interface of InxGa1−xP (x = 0.3125) with AlAs grown on AlAs(001)
functional: HSE06+SOC
ΔE_c (second layer relative to the first layer): -0.0997 eV
ΔE_v (first layer relative to the second layer): 0.168 eV
calculated band gap E_g of the first layer: 1.92 eV
calculated band gap E_g of the second layer: 1.99 eV

InGaSeS (space group P-3m1)
functional: HSE06+D3
remark: relaxed again to a c axis 11% shorter than its try's
bulk modulus calculated with the HSE06 hybrid functional: 36 GPa
modulus of rigidity from HSE06: 21 GPa
Young's modulus: 53.1 GPa

PdAu15 (space group P-6m2)
functional: r2SCAN
DOS(E_F): 0.34 per eV per atom

Sc2RuIr3Si4 (space group P-4m2)
functional: r2SCAN
remark: metallic, and in good metals electrons carry most of the heat
Pugh ratio (K/G): 4.73
longitudinal sound velocity: 5.21 km s⁻¹
sound velocity v_T (shear mode): 2.12 km s⁻¹
average sound speed v_avg: 2.40 km s⁻¹
characteristic Debye temperature Θ: 284 K
theoretical minimum κ_L: 0.83 W m-1 K-1

ZnTe (space group P63mc)
functional: r2SCAN+rVV10
electron DOS effective mass: 0.12 m_e
N_c at 300 K: 1e+18 cm^-3
splitting between the lowest and second-lowest conduction bands: 0.20 eV
effective hole mass: 0.76 m_e
effective hole mass for density of states calculations: 1.2 m_e
N_v at 300 K: 3.4e+19 cm^-3
experiment: ZnTe (F-43m): hole mass 0.65 m_e (298 K)

Si2Se3S (space group Cm), N on S's site
functional: r2SCAN+rVV10 with HSE06 band edges
remark: further charges may be stable
ZPL of the conduction-band-to-defect transition (initial charge state 0): 1.63 eV
relaxation energy for electron capture in charge state 0: 0.71 eV
average vibrational quantum for electron capture by a centre of charge 0: 49 meV
lower bound on the HR factor for electron capture at charge 0: 14.5
classical NMP barrier (e⁻ capture, initial charge state 0): 0.29 eV
emission peak energy for radiative electron capture in charge state 0: 0.91 eV

TaNiSe5 (space group Cmcm)
functional: HSE06
calculated electronic band gap E_g with SOC included: 0.00 eV

Fr2NaLiTe2 (space group P-4m2)
functional: r2SCAN
formation energy referenced to the P4/nmm phases of FrNaTe and FrLiTe: 15.68 meV atom⁻¹

SrIrIn3 (space group Imma)
functional: r2SCAN
N(E_F) including spin-orbit coupling: 0.25 per eV per atom

MnPtGa (space group P-6m2)
functional: r2SCAN
plasma frequency: 6.01 eV
RMS Fermi velocity: 7.56 ×10⁵ m/s
ρλ: 11.4 ×10⁻¹⁶ Ω m²
minimum plasma frequency: 5.10 eV
plasma frequency along the direction where it is highest: 6.42 eV
ρλ product along the best axis: 10.7 ×10⁻¹⁶ Ω m²

RbKLiTiOF5 (space group Imm2)
functional: r2SCAN
softest optical mode frequency at q = 0 (negative if unstable): 104.3 cm⁻¹

In2Ge2O6F (space group Fd-3m)
functional: r2SCAN+rVV10
lowest plasma energy ħω_p over all polarisations: 1.83 eV
ratio of the second-largest to the largest principal plasma energy: 1
solar absorption efficiency of a flat surface: 79 %
visible light transmittance of a film 10 nm thick: 98 %
plasmonic figure of merit −ε′/ε″ at 633 nm: 0.00
reflectance at 633 nm: 5 %